Computed values

formula, symmetry, method, result
Hf2Co2Si, "Cmmm, no. 65", r²SCAN, elastic constant C11 176 GPa; elastic constant C12 85.5 GPa; elastic constant C13 94.5 GPa; elastic constant C22 338 GPa; elastic constant C23 64.0 GPa; elastic constant C33 211 GPa
Rh2CuInB, "P4/mmm, no. 123", r²SCAN, average Rh Bader charge -0.42 e; average Cu Bader charge 0.20 e; average In Bader charge 0.75 e; average B Bader charge -0.12 e